Calculated properties

Calculations on a Fm-3m TaN (100)/R-3m Bi2Te3 (0001) stack with r²SCAN+rVV10 (remark: this method failed a lab check: work of separation) yield a separation work of 0.80 J/m².
With r²SCAN+rVV10, we obtain for a Pmc21 AlGaN2 (100) [wurtzite (11-20)]/I41/a CaWO4 (001) stack a separation work of 2.38 J/m², a shortest interatomic distance across the interface of 1.82 Å and an interfacial dipole shift of -0.16 eV.
With r²SCAN+rVV10, we obtain for a P21 HfZrO4 (102) [ferroelectric hafnia (210)]/Ibam SiSe2 (100) stack a separation work of 0.27 J/m², a shortest interatomic distance across the interface of 2.80 Å and an interfacial dipole shift of 0.25 eV.
With r²SCAN+rVV10, we obtain for a R-3m Sr3P2O8 (01-15)/I-42m Cu2CdSnS4 (103) stack a separation work of 0.854 J/m², a shortest interatomic distance across the interface of 2.08 Å and an interfacial dipole shift of -1.03 eV.